First-principles data

compound; symmetry; case; theory; remark; result
LaCaB12; Fm-3m; -; r2SCAN; -; "free-carrier plasma energy without interband screening 4.02 eV; lowest bulk plasmon energy 1.46 eV; extent of the optically clear region above the plasmon energy 0.61 eV; solar absorptivity of the opaque material 60 %; luminous transmittance T_lum for a 10 nm thin film 66 %; average imaginary part of the interband relative permittivity (800–2500 nm) 5.6"
Au4Si; C222_1; -; r2SCAN; -; "intensity reflection coefficient at 450 nm 55 %; intensity reflection coefficient at 550 nm 65 %; intensity reflection coefficient at 633 nm 66 %; intensity reflection coefficient at 650 nm 66 %"
BiSn2In; P4/mmm; -; r²SCAN+rVV10; -; "Vzz at the Bi nucleus 10.6 ×10²¹ V/m²; (Vxx − Vyy)/Vzz at the Bi site 0.00; Bi quadrupolar coupling constant CQ (absolute value) 109 MHz; highest NQR transition frequency for Bi 18.1 MHz"
TiSi(110) [Pnma] on top of Dy2O2Te(102) [I4/mmm]; -; -; r²SCAN+rVV10 with HSE06 band edges; "this method failed a lab check: a barrier's change between two metals on one substrate; 4f levels left out"; "electron barrier height 0.80 eV; hole barrier height 0.86 eV"
Cr2MgSe4; Fd-3m; -; r2SCAN; -; K0 72 GPa
CoCr3V4; Pmmm; -; r2SCAN; -; "second-order elastic constant C44 127 GPa; second-order elastic constant C55 69.9 GPa; second-order elastic constant C66 60.7 GPa"
BeCd3Se4; P-43m; -; r2SCAN; -; volume 25 A^3/atom
AlPd6Cr; Cmmm; -; r2SCAN; -; "plasma energy 3.24 eV; vF,rms 2.98 ×10⁵ m/s; bulk resistivity × electron mean free path 16.0 ×10⁻¹⁶ Ω m²; smallest principal plasma frequency 2.62 eV; maximum plasma energy ħω_p 3.95 eV; best-axis ρλ 11.2 ×10⁻¹⁶ Ω m²"
Sb2O9Te2; P2_1/c; -; r2SCAN; -; "E above hull 27 meV atom⁻¹; cohesive energy per atom 3.98 eV per atom; ρ 5.86 g cm⁻³; formation energy per atom including spin-orbit coupling -1.254 eV per atom"
calcium pyrovanadate(001) slab; C2/m; outermost layer half a plane of Ca, subsurface 2 O, from the bulk band edges; HSE06; -; surface EA 3.9 eV
NbTaLi2O6; P4mm; niobium-site tungsten (W_Nb), 1 of 4 replaced; r2SCAN; -; "lattice parameter a 5.524 Å; length of lattice vector c 4.045 Å; ⟨dNN⟩ (dopant site, 5-fold coordination) 1.899 Å; volume change per atom -0.717 %"
Ca5Sr3Te8; R-3m; at 600 kelvin; r²SCAN+rVV10; -; "50% thermal conductivity accumulation frequency at 100 nm grain size 54 cm^-1; 90% thermal conductivity accumulation frequency at 100 nm grain size 96 cm^-1"
NaFeSe2O8; C2/m; -; HSE06; -; largest absolute integrated magnetization in any Fe atomic sphere 4.07 μB
NaGdMo2O8; I-4; -; r2SCAN; -; Curie–Weiss temperature -0.46 K
GdNaPo2; R-3m; -; r²SCAN+rVV10 shifted to the HSE06 gap; -; "calculated onset energy in excess of the band gap Eg 0.30 eV; direct optical absorption onset E_onset at 10 μm⁻¹ 2.50 eV; direct absorption coefficient at 589 nm 3.7 per μm; theoretical maximum power conversion efficiency of a 0.5 μm thick solar cell from direct absorption 21.5 %"
Ti2TaHfSe8; Cm; 2D slab, 1-layer; rVV10; -; cleavage energy 0.4 J m⁻²